Calculated properties

We ran PBEsol+DMFT on IrNi2InB (space group No. 123) and found that its linear specific heat coefficient γ is 7.600 mJ/(mol K²).
When ScMgCu (space group No. 189) is calculated with r2SCAN, the energy above the convex hull is 42 meV per atom, the atomisation energy per atom is 3.36 eV atom⁻¹, the Fermi-level density of states is 0.82 per eV per atom, the band value of the electronic specific heat coefficient is 5.82 mJ/(mol K²) and the ρ is 3.95 g cm⁻³.
We ran r2SCAN on Sr5Ir3O12 (space group No. 189) and found that its vibrational entropy at 50 K is 30 J/(mol K), its vibrational entropy at 100 K is 112 J/(mol K), its vibrational entropy at 200 K is 284 J/(mol K), its vibrational entropy at 298 K is 428 J/(mol K), its vibrational entropy at 600 K is 736 J/(mol K) and its vibrational entropy at 1000 K is 982 J/(mol K).
When PHSeS (space group P1) is calculated with r²SCAN+rVV10, the energy above the convex hull is 52 meV per atom, the atomisation energy per atom is 3.00 eV atom⁻¹, the Fermi-level density of states is 0.01 per eV per atom, the band value of the electronic specific heat coefficient is 0.08 mJ/(mol K²) and the ρ is 3.04 g cm⁻³.